DFT results

At the PBE force theorem, mean field level, Co4Se3S5 (R3) (transition: Curie) shows a mean-field Curie temperature from the magnetic force theorem of 360 K.
According to PBE force theorem, mean field, Co6Zn (R-3) (transition: Curie) has a mean-field Curie temperature from the magnetic force theorem of 1347 K.